DFT results

Within DFT (r2SCAN), tetragonal V2GaSn (I4/mmm) (species: V2Ga V3Ga) is found to have an energy given off on taking up solid V3Ga of 0 eV per formula unit of V₃Ga and a first-step gravimetric V3Ga capacity of 38.3 %.